Computed values

Compound, experimental value, Theory, Surface HSE06 electron affinity [eV], Surface HSE06 ionization potential [eV]
C-type lanthanum oxide(1 1 1) slab, La2O3 (P-3m1): surface electron affinity 1.9 eV, "HSE06, as a correction to r2SCAN", 0.98, 5.93